Calculated properties

anatase TiO2 (I41/amd), interstitial O / HSE06 (remark: further charges may be stable) / emission FWHM at 300 K for electron capture in charge state +3: 0.85 eV
tetragonal MgSiAs₂ (001) on tetragonal Cu₂ZnSiTe₄ (001) / r²SCAN+rVV10 / work of separation per unit area: 0.83 J/m2 / smallest cross-interface atomic separation: 2.31 angstrom / interface dipole barrier: 1.25 eV
Co5O8 (F-43m) / MVS / density of states N(E) averaged over approximately E_F ± 0.4 eV: 0.646 states/eV per atom / near-E_F spin polarization: -75.03 % / highest spin magnetic moment among all atomic sites: 2.949 μB
LiNiBO₃ (P-1, no. 2) / HSE06 / theoretical direct band gap: 4.71 eV
CaRhO3 (P21/m) / r²SCAN / log-log slope of magnetic moment versus volume: 0.04 / K: 156 GPa
Ba₂Sr₅ (C2/c, no. 15) / r²SCAN / worst-axis resistivity scaling figure of merit ρ_0 × λ: 183 ×10⁻¹⁶ Ω m²
ordered Mg₀.₅Zn₀.₅S (Pmc2₁, no. 26) / evGW0@r²SCAN / theoretical electronic band gap: 4.63 eV
Mg₂IrCuO₆ (R3, no. 146), neutral Mg-site vacancy (VMg) (site 1 of 2), periodic cell with 40 atoms / mBEEF / density of states N(E) averaged over approximately E_F ± 0.4 eV: 0.582 states/eV per atom